Simulation summary

PET-OMat-S+D3(BJ) (machine-learned potential) predicts that InGaAl4P6 [P3m1] has a unit cell volume of 252.6 Å³ and a number of atoms in the cell of 12.